DFT results

- Ca₂MgGa₂ (C2/m): r²SCAN Re(ε) at 633 nm -8.5, imaginary part of the dielectric function at 633 nm 17